{"compound": "Ba2Pd6BiTe", "space_group": "C2/m", "method": "r²SCAN+rVV10", "states at the Fermi level per eV per atom of its element (Ba 5d)": 0.28, "states at the Fermi level per eV per atom of its element (Pd 4d)": 0.26, "states at the Fermi level per eV per atom of its element (Bi 6s)": 0.039, "states at the Fermi level per eV per atom of its element (Bi 6p)": 0.54, "states at the Fermi level per eV per atom of its element (Te 5s)": 0.045, "states at the Fermi level per eV per atom of its element (Te 5p)": 0.25}
{"compound": "Fe6Pd12N", "space_group": "R-3m", "method": "r2SCAN", "states at the Fermi level per eV per atom of its element (Fe 3d)": 0.70, "states at the Fermi level per eV per atom of its element (Pd 4d)": 0.34, "states at the Fermi level per eV per atom of its element (N 2p)": 0.24}